Calculated properties

r2SCAN meta-GGA predicts that dihafnium nitride (Pnnm) has an average volume per atom of 15 A^3/atom.
r²SCAN+rVV10 predicts that AuZn(100) on a HfSiO$_4$(110) substrate, coincidence cell 2 (remark: this method failed a lab check: work of separation) has a work of separation of 0.883 J m-2.
r2SCAN meta-GGA gives L21 AlNbNi$_2$ an average volume per atom of 13 A^3/atom.
HSE06 hybrid DFT predicts that a Mn dopant on a La site (Mn$_{\mathrm{La}}$) in AgLa$_3$SiSe$_7$ (P6$_3$) has an E(0/-1) - E$_{VBM}$ of 0.23 eV and an E$_{CBM}$ - E(0/-1) of 2.13 eV.
r2SCAN meta-GGA predicts that GaPtZr (P$\bar{6}$2c) has an interband imaginary permittivity ε″ at 3 eV of 17 and an interband imaginary permittivity ε″ at 5 eV of 12.
r2SCAN meta-GGA predicts that Sn$_3$CuHf$_5$ (P6$_3$/mcm) has an electronic DOS at the Fermi energy of 0.76 per eV per atom.
r2SCAN meta-GGA gives PdRuYSi$_2$ (I$\bar{4}$m2) a V$_{zz}$(Y) of -2.98 ×10²¹ V/m², an Y-site field-gradient asymmetry parameter of 0.00, a V$_{zz}$(Ru) of -3.55 ×10²¹ V/m², a Ru-site field-gradient asymmetry parameter of 0.00, a magnitude of e²qQ/h at the Ru site of 39.5 MHz and a max. NQR freq. (Ru) of 11.8 MHz.
r²SCAN + spin-orbit coupling gives CrZnMg$_2$N$_4$ (I$\bar{4}$2m) (remark: The undoped crystal's own electrons and holes change the coefficient by 10 μV/K or more up to 10¹⁹ per cm³ at 900 K, and the second set's often at heavier doping and lower temperature too. Those values hang on the gap, and on giving electrons and holes the same relaxation time. r2SCAN usually makes a gap too narrow. HSE06 gives these bands a gap of 1.91 eV) a thermopower S (undoped, T = 600 K) of -216 μV K⁻¹ and a thermopower S (undoped, T = 900 K) of -155 μV K⁻¹.